Simulation summary

compound  space group  theory  most intense Raman peak [1/cm]  percent of the area under the Raman spectrum due to the strongest band  scattering efficiency of the strongest Raman line [×10⁻⁹ per cm per sr]  spectrally integrated Raman efficiency (all bands) [×10⁻⁹ per cm per sr]  mean optical dielectric constant
CaO3  Aea2  DFT-r2SCAN  928  28  160  580  3.01
orthorhombic CdSiAsP  I212121, #24  DFT-r2SCAN  312  22  530  2400  10.42